PET-OMat-S (machine-learned potential) gives Ga2AlSbAs2 in I-4m2 a compression modulus of 56 GPa. DFT-PBEsol predicts that L12 LuAl3 in Pm-3m, #221 has a compression modulus of 87 GPa.